First-principles data

r²SCAN+rVV10 predicts that Ba4PdAs2 (Cc) has a magnetic moment of 0.00 μB/formula unit.